Calculated properties

According to r2SCAN-L, MnFe$_5$Pd$_2$ (Pmmm, #47) (remark: another spin order may be lower) has a total magnetic moment of 18.35 μB per formula unit.
According to r2SCAN, Tl$_2$MnInO$_6$ (P1, #1) has a total magnetic moment of 0.00 μB per formula unit.
At the r2SCAN level, Co$_2$IrSn (P-3, #147) (remark: the magnetic order is undecided) shows a total magnetic moment of 3.8 μB per formula unit.
At the r2SCAN level, AlSiP (R3m, #160) shows a total magnetic moment of 0.00 μB per formula unit.
At the r2SCAN+rVV10 level, inverse perovskite Yb$_3$SnO shows a total magnetic moment of 0.00 μB per formula unit.
According to WC, stannite copper iron tin sulphide (remark: not the ground state) has a total magnetic moment of 3.68 μB per formula unit.
At the PBEsol level, Co$_2$NiPt$_2$CuAl$_6$ (Pmm2, #25) (remark: another spin order may be lower) shows a total magnetic moment of 1.16 μB per formula unit.
According to HISS, MnPt$_3$O$_6$ (Cmmm, #65) (remark: not the ground state) has a total magnetic moment of 5.0 μB per formula unit.
According to HSEsol, KCaP (P6$_3$/mmc, #194) has a total magnetic moment of 0.00 μB per formula unit.
According to r2SCAN, NiPd$_4$Pt$_8$Al (Amm2, #38) (remark: the magnetic order is undecided) has a total magnetic moment of 3.04 μB per formula unit.
At the PBEsol level, La8V7WO32 (P1) (remark: the magnetic order is undecided) shows a total magnetic moment of 1.00 μB per formula unit.
At the PBEsol level, LaMnSi (P4/nmm, #129) shows a total magnetic moment of 1.78 μB per formula unit.